Computed values

OsSe2 in Pnnm
functional: PET-OMat-S+D3(BJ) (machine-learned potential)
unit cell volume: 110.8 Å³
number of formula units Z: 2
volume per atom: 18.47 Å³

cubic Ba2OsH6 in Fm-3m
functional: PET-OMAD-S (machine-learned potential)
unit cell volume (36 atoms): 507.5 Å³
volume per atom: 14.10 Å³

V2Mn3CoPb2 in R3m
functional: hybrid DFT (HSE06)
unit cell volume (hexagonal axes): 326.4 Å³
number of formula units Z: 3
volume per atom: 13.60 Å³

orthorhombic Sc2NiP in Amm2
functional: DFT (r2SCAN)
unit cell volume (8 atoms): 133.6 Å³